DFT results

Task: estimate the r²SCAN+SOC result for FeRh5Ga2 intermetallic in I4/mmm.
Answer: magneto-crystalline anisotropy energy E_MCA 0.54 meV per magnetic atom, magnetic hardness parameter √(K/(μ₀M_s²)) 2.00, upper bound on (BH)_max 49 kJ/m³ and spin-only saturation magnetization μ₀M_s 0.50 T